DFT results

GGA-PBEsol predicts that BeZn$_2$O$_3$ [Imm2, No. 44] has a unit cell volume (Z = 2) of 118.5 Å³ and a volume per atom of 9.877 Å³.

r²SCAN predicts that Sc$_2$ZrPb$_3$B$_4$ [P$\bar{6}$m2, No. 187] has a unit cell volume of 166.8 Å³ and a number of formula units Z of 1.

r²SCAN gives Hf3Ni2Pd2As4 [Pm] a unit cell volume (11 atoms) of 185.8 Å³ and a volume per atom of 16.89 Å³.

r²SCAN predicts that Zr$_2$IrAl$_3$ [R$\bar{3}$m, No. 166] has a unit cell volume (hexagonal axes, 18 atoms) of 306.2 Å³ and a volume per atom of 17.01 Å³.

GFN1-xTB (tight binding) predicts that Al$_2$PAs [Pmn2$_1$, No. 31] has a unit cell volume of 171.6 Å³ and a number of formula units Z of 2.

r²SCAN predicts that CaY$_{12}$Ni$_6$ [Im$\bar{3}$, No. 204] has a unit cell volume (38 atoms) of 983.1 Å³ and a volume per atom of 25.87 Å³.

DFT-LDA predicts that GeO$_2$ [Pna2$_1$, No. 33] has a unit cell volume (Z = 4) of 176.3 Å³.

PBE+U gives Li$_2$PdFeF$_7$ [Imma, No. 74] a unit cell volume of 576.8 Å³ and a number of formula units Z of 4.